CsClF2 [Pnnm]; hybrid DFT (HSE06); cell volume V (8 atoms): 224.5 Å³
Pt3Pd [Pm-3m]; DFT (r2SCAN); unit cell volume (4 atoms): 60.61 Å³
Mo3AgO10 [P2/c]; hybrid DFT (HSE06); cell volume V: 399.6 Å³; number of formula units Z: 2
SnGeS2 [R-3m]; DFT-PBEsol; unit cell volume (hexagonal axes): 255.5 Å³; number of formula units Z: 3; volume per atom: 21.29 Å³
Sn2ZrHf3C2 [P3m1]; DFT (r2SCAN); conventional cell volume (8 atoms): 140.0 Å³; volume per atom: 17.50 Å³
CuZr2N3 [R3m]; DFT (r2SCAN); unit-cell volume (hexagonal axes): 258.7 Å³; number of formula units Z: 3; volume per atom: 14.37 Å³
cubic spinel cadmium chromite; BLYP; cell volume V: 673.7 Å³; number of atoms in the cell: 56
ZnSn3O4 [Pmm2]; SevenNet-l3i5+D3(BJ) (machine-learned potential); conventional cell volume: 139.0 Å³; number of atoms in the cell: 8
CrSI [Pmmn]; r2SCAN+rVV10; conventional cell volume (Z = 2): 153.9 Å³
ZnInPS [R3m]; B3LYP; unit-cell volume (hexagonal axes): 289.0 Å³; number of atoms in the cell: 12
Sc9Cl11 [Amm2]; DFT (r2SCAN); volume of the conventional unit cell: 1086 Å³; number of formula units Z: 2; volume per atom: 27.14 Å³
Na3Sr3Zn3Bi2As [Imm2]; r2SCAN+D4; unit cell volume (Z = 2): 665.3 Å³
Mn3Rb2Se4 [Ibam]; r2SCAN+rVV10; cell volume: 974.2 Å³; number of formula units Z: 4; volume per atom: 27.06 Å³
Zr5N6 [C2/m]; DFT (r2SCAN); volume of the unit cell (Z = 2): 283.6 Å³; volume per atom: 12.89 Å³
GaCu3Ba2 [Pmm2]; hybrid DFT (HSE06); unit-cell volume (Z = 1): 158.9 Å³
CdCeN2 [P3m1]; DFT (r2SCAN); unit cell volume (Z = 1): 64.20 Å³
Al5N2As3 [I-4m2]; hybrid DFT (HSE06); unit cell volume (Z = 2): 334.7 Å³
CsSiBr3 [P21/m]; r2SCAN+rVV10; cell volume: 361.9 Å³; number of atoms in the cell: 10
bismuth pentafluoride [I4/m]; hybrid DFT (HSE06); unit cell volume (12 atoms): 219.4 Å³
Tc(SO4)2 [C2/c]; r2SCAN+rVV10; unit-cell volume (Z = 4): 587.8 Å³; volume per atom: 13.36 Å³
Ni6AuCu2Sn3 [P-3m1]; MACE-MPA-0 (machine-learned potential); unit-cell volume (12 atoms): 166.3 Å³; volume per atom: 13.86 Å³
Al3Cu4Ti [P4/mmm]; DFT (r2SCAN); cell volume V (Z = 1): 106.0 Å³
B2 RuTa; DFT-PBEsol; unit cell volume (2 atoms): 30.97 Å³
In3Ir2Ti3 [P-62m]; DFT (r2SCAN); unit-cell volume: 141.3 Å³; number of formula units Z: 1; volume per atom: 17.66 Å³
K3NaAg2SbBi [Pm]; DFT (r2SCAN); volume of the conventional unit cell (8 atoms): 263.8 Å³; volume per atom: 32.98 Å³
HgFeBO4 [Ccc2]; PBE+U; cell volume V (Z = 8): 827.1 Å³
ThNiRhAl2 [P4/nmm]; DFT (LDA); unit cell volume: 168.0 Å³; number of formula units Z: 2
galena (lead sulphide); DFT (LDA); volume of the unit cell: 200.7 Å³; number of formula units Z: 4; volume per atom: 25.09 Å³
AlH3 [R-3c]; BLYP; cell volume V (hexagonal axes, 24 atoms): 233.3 Å³
Sc2CsF7 [Cmmm]; DFT (r2SCAN); volume of the conventional unit cell: 297.4 Å³; number of atoms in the cell: 20
MgCdZn4Se6 [P3m1]; PET-OMat-S+D3(BJ) (machine-learned potential); unit-cell volume: 289.8 Å³; number of formula units Z: 1; volume per atom: 24.15 Å³
LiB6C [Immm]; DFT (r2SCAN); unit cell volume: 222.7 Å³; number of atoms in the cell: 32